First-principles data

At the DFT-r2SCAN level, La8NiAu2 in C2/m shows a resistivity times mean free path along worst axis of 30.4 ×10⁻¹⁶ Ω m².

At the DFT-r2SCAN level, ScVAl in Imma shows a resistivity times mean free path along worst axis of 31.8 ×10⁻¹⁶ Ω m².

At the DFT-r2SCAN level, Sr5InGa5 in P-6m2 shows a resistivity times mean free path along worst axis of 31.0 ×10⁻¹⁶ Ω m².

At the DFT-r2SCAN level, Ti3MoZn2 in Cmmm shows a resistivity times mean free path along worst axis of 21.0 ×10⁻¹⁶ Ω m².